When a Liᵢ⁰ center in ZrPtSi (F4̄3m) (supercell of 24 atoms) is calculated with GGA-PBEsol, the calculated widest gap near the Fermi level is 1.342 eV and the calculated gap between filled and empty levels is 0.000 eV. We ran GGA-PBE on an Ag_{Zn} center in ordered Mg₀.₇₅Zn₀.₂₅O (Pm3̄m) (1 of 4 replaced) and found that its calculated widest gap near the Fermi level is 1.413 eV and its calculated gap between filled and empty levels is 0.000 eV. We ran GGA-PBEsol on a Cl_{S} center (next to 2 Cd and 2 Zn) in CdZn₂S₃ (I4̄m2) (1 of 15 replaced) and found that its calculated widest gap near the Fermi level is 1.455 eV and its calculated gap between filled and empty levels is 0.000 eV. When In₂Ga₃YN₆ (P3m1) is calculated with B3LYP, the calculated widest gap near the Fermi level is 2.096 eV and the calculated gap between filled and empty levels is 2.096 eV. When Zn₃Al₂S₆ (R3) is calculated with PBE0@PBE, the calculated widest gap near the Fermi level is 4.466 eV and the calculated gap between filled and empty levels is 4.466 eV. When HfSSe (P3m1) is calculated with r²SCAN, the calculated widest gap near the Fermi level is 0.541 eV and the calculated gap between filled and empty levels is 0.541 eV. When a V_{Si}⁰ center in ordered Ge₀.₅Si₀.₅O₂ (P2₁/c) (supercell of 36 atoms) is calculated with GGA-PBEsol (remark: doubtful: the moment doesn't fit the electron count, so bands are partly filled on this k-mesh), the calculated widest gap near the Fermi level is 2.945 eV and the calculated gap between filled and empty levels is 0.000 eV. When beta-Si₃N₄ is calculated with PBE+D3(BJ), the calculated widest gap near the Fermi level is 4.310 eV and the calculated gap between filled and empty levels is 4.310 eV. Experimentally, Si3N4 (amorphous) has a band gap of 5.0 eV (approximate value).